We ran r2SCAN+U on VTaO₄ (C2/m, No. 12) and found that its net magnetization is 0.0 Bohr magnetons per atom.